When a substitutional aluminum impurity at the tin site (Al<sub>Sn</sub>) in SrSnTeO<sub>6</sub> [#149] is calculated with r2SCAN with HSE06 band edges (remark: further charges may be stable), the ZPL (e⁻ capture at q = 0) is 2.73 eV, the reorganisation energy λ for electron capture by a centre of charge 0 is 1.71 eV, the mean energy of the phonons coupled to electron capture by a center of charge 0 is 66 meV, the lower bound on the Huang–Rhys factor S for electron capture in charge state 0 is 25.8, the classical NMP barrier (e⁻ capture, initial charge state 0) is 0.15 eV and the E<sub>em</sub> (radiative e⁻ capture, initial charge 0) is 1.03 eV.
We ran r2SCAN on half-Heusler MgNiSb and found that its bulk modulus B is 93 GPa.
When FrBiS<sub>2</sub> [#166] is calculated with r2SCAN+rVV10 shifted to the HSE06 gap, the long-wavelength refractive index is 2.74, the ion-clamped dielectric constant is 7.53, the n(589 nm) is 3.06, the long-wavelength birefringence is 0.195, the birefringence Δn at 589 nm is 0.290 and the threshold energy for direct absorption of 1 per micrometer is 2.58 eV.
We ran r2SCAN+U on KNi<sub>3</sub>AlSi<sub>3</sub>O<sub>10</sub>(OH)<sub>2</sub> [#1] and found that its average QTAIM charge of K is 0.90 e, its average QTAIM charge of Ni is 1.37 e, its average QTAIM charge of Al is 2.57 e, its average QTAIM charge of H is 0.55 e, its average QTAIM charge of Si is 3.33 e and its average QTAIM charge of O is -1.55 e.
We ran an estimate of Ce³⁺'s light (r2SCAN+U ΔSCF and a learned potential's force constants, scaled to measurement) on LaYI3Br3 [R3] and found that its est. Ce(III) 5d-to-4f transition energy in emission is 3.21 eV.
We ran r2SCAN + spin-orbit coupling on Na<sub>3</sub>CdSbSe<sub>4</sub> [#14] and found that its valence-band spin-splitting energy is 0.00 meV, its linear-in-k valence-band spin-splitting parameter is 0.00 eV Å, its spin splitting of the conduction band is 0.00 meV and its spin-splitting strength α in the conduction band is 0.00 eV Å.
When TaW<sub>8</sub>Mo<sub>3</sub> [#12] is calculated with r2SCAN, the elastic stiffness constant C<sub>11</sub> is 521 GPa, the elastic stiffness constant C<sub>12</sub> is 185 GPa, the elastic stiffness constant C<sub>13</sub> is 186 GPa, the elastic stiffness constant C<sub>22</sub> is 482 GPa, the elastic stiffness constant C<sub>23</sub> is 225 GPa and the elastic stiffness constant C<sub>33</sub> is 482 GPa.
We ran HSE06 + spin-orbit coupling on electrons in CuAlSeS [Cc] and found that its thermoelectric power at 600 K and a carrier density of 1e+18 cm⁻³ is -390 μV/K, its thermoelectric power at 600 K and a carrier density of 1e+19 cm⁻³ is -207 μV/K and its thermoelectric power at 600 K and a carrier density of 1e+20 cm⁻³ is -115 μV/K.
When Co5Zn2SiB2 [P4/mbm] is calculated with r2SCAN, the ε″ (interband, 0.5 eV) is 55, the ε″ (interband, 0.75 eV) is 39, the ε″ (interband, 1 eV) is 31, the ε″ (interband, 1.25 eV) is 32, the ε″ (interband, 1.5 eV) is 27 and the ε″ (interband, 2 eV) is 17.
We ran HSE06 on PdGaAl [#107] (remark: doubtful: it includes the strain energy of another functional's geometry) and found that its ΔH<sub>f</sub> is -0.63 eV atom⁻¹.
We ran r2SCAN with HSE06 band edges on a substitutional carbon impurity at the oxygen site (C<sub>O</sub>) in beta-CaB<sub>4</sub>O<sub>7</sub> (site 4b at 0.23 0.86 0.66) (remark: further charges may be stable) and found that its ZPL energy for hole capture by the -2 charge state is 5.16 eV, its Franck–Condon shift for hole capture at charge -2 is 1.29 eV, its average phonon energy ⟨ħω⟩ for hole trapping at a defect of charge -2 is 111 meV, its Huang–Rhys factor S (lower bound, hole capture, q = -2) is 11.7, its classical hole capture barrier (q = -2) is 2.89 eV and its PL band maximum ħω_max for radiative capture of a VBM hole in charge state -2 is 3.87 eV.
We ran r2SCAN+U on BaCuVO3(PO4) [Pnma] and found that its ΔH<sub>f</sub> is -2.44 eV atom⁻¹.
When Fd-3m C(111) with a P6<sub>3</sub>/mmc Hf(10-10) overlayer, fit 2 is calculated with r2SCAN+rVV10, the shortest interatomic distance across the interface is 2.15 Å.
We ran r2SCAN on PdPbBi [#216] and found that its volume per atom is 26.0 A^3/atom.
We ran r2SCAN+D3(BJ) on ScBrI<sub>2</sub> [#12] and found that its calculated smallest direct gap is 1.571 eV.
We ran r2SCAN on Y4Ru3Rh [P4/mmm] and found that its σ<sub>abs</sub>/V for a small spherical nanoparticle in water at λ = 400–700 nm is 20 μm²/μm³ and its σ<sub>abs</sub>/V for a small spherical nanoparticle in water at λ = 700–1350 nm is 8.1 μm²/μm³.
We ran r2SCAN on Pt<sub>2</sub>Te [#194] and found that its plasma energy is 6.10 eV, its square root of the mean-square Fermi velocity is 7.55 ×10⁵ m/s, its resistivity–mean free path product (ρλ) is 10.8 ×10⁻¹⁶ Ω m², its plasma frequency along the direction where it is lowest is 5.60 eV, its plasma frequency along the direction where it is highest is 7.00 eV and its figure of merit ρλ along the optimal transport axis is 8.33 ×10⁻¹⁶ Ω m².
We ran r2SCAN shifted to the HSE06 gap on CsGeH<sub>3</sub> [#62] and found that its n<sub>a</sub>(589 nm) is 1.90, its RI at 589 nm (along b) is 1.92 and its real part of the refractive index for E ∥ c at 589 nm is 1.92.
When Hf<sub>19.7</sub>Ti<sub>13.7</sub>O<sub>66.7</sub> glass is calculated with r2SCAN+rVV10 (remark: a learned potential made the glass), the volumetric mass density is 7.32 g/cm³.
When FrBi(SO<sub>4</sub>)<sub>2</sub> [#148] is calculated with r2SCAN, the ΔH<sub>f</sub> is -1.65 eV atom⁻¹.
We ran r2SCAN on NiB<sub>4</sub> [#166] and found that its bulk modulus B is 257 GPa.
When wurtzite CdO (+1% uniaxial strain along [1-100]) is calculated with SOGGA, the strain energy is 0.200 meV per atom and the uniaxial stress (tension positive) is 0.378 GPa.
We ran r2SCAN on Fe<sub>3</sub>PdP<sub>4</sub> [#6] and found that its average QTAIM charge of Fe is 0.40 e, its average QTAIM charge of Pd is -0.05 e and its average QTAIM charge of P is -0.29 e.
When 9R-BaRuO3 [R-3m] is calculated with r2SCAN, the m<sub>e</sub>* (∥ ab) is 6.3 mₑ and the effective mass of electrons along the crystallographic c axis is 6.1 mₑ.